Within HSE06+D3(BJ), Sr₃Bi₂S₄Te₂ (No. 166) is found to have a unit-cell volume (hexagonal axes, 33 atoms) of 918.9 Å³ and a volume per atom of 27.85 Å³. Ca2HgNBi (P4/mmm) was studied in TM, where its unit-cell volume (Z = 1) equals 110.8 Å³ and its volume per atom equals 22.15 Å³. Within r²SCAN+rVV10, Ga2SnGeS6 (Fdd2) is found to have a unit-cell volume (160 atoms) of 3778 Å³ and a volume per atom of 23.61 Å³. YScBN₃ (No. 156) was studied in PET-OMat-S (machine-learned potential), where its unit-cell volume equals 62.99 Å³ and its number of formula units Z equals 1. CsTi₂(PO₃F)₂(PO₄)F₂ (No. 13) was studied in DFT (r2SCAN), where its unit-cell volume equals 634.4 Å³ and its number of formula units Z equals 2. Within DFT (r2SCAN), NbSi (No. 62) is found to have a unit-cell volume (8 atoms) of 122.9 Å³ and a volume per atom of 15.36 Å³. BaPt₂Sb₂ (No. 129) was studied in r²SCAN+rVV10, where its unit-cell volume (Z = 2) equals 239.7 Å³ and its volume per atom equals 23.97 Å³. Within DFT (r2SCAN), U₂RhGe₂ (No. 12) is found to have a unit-cell volume (20 atoms) of 421.4 Å³. Ni₂AlSi₃ (No. 115) was studied in DFT (r2SCAN), where its unit-cell volume equals 79.44 Å³ and its number of formula units Z equals 1. Sr(HSeO3)2 (P-1) was studied in r²SCAN+rVV10, where its unit-cell volume (22 atoms) equals 294.8 Å³ and its volume per atom equals 13.40 Å³. Within r²SCAN+D3, Fe2P-type Pt2Ge (P-62m) is found to have a unit-cell volume of 137.1 Å³ and a number of atoms in the cell of 9. Within SevenNet-0 (machine-learned potential), TiMoB3 (Cmcm) is found to have a unit-cell volume of 189.2 Å³ and a number of formula units Z of 4. Within DFT (r2SCAN), MgInZrN₃ (No. 4) is found to have a unit-cell volume (Z = 4) of 349.9 Å³. Zr₅B₄Cl (No. 164) was studied in DFT (PBE), where its unit-cell volume (20 atoms) equals 313.2 Å³. Within MACE-MPA-0 (machine-learned potential), RbTl₃La₂In₂O₈ (No. 12) is found to have a unit-cell volume (32 atoms) of 579.1 Å³. Within DFT (r2SCAN), beta-LaNi₅H₇ is found to have a unit-cell volume (26 atoms) of 211.9 Å³ and a volume per atom of 8.150 Å³.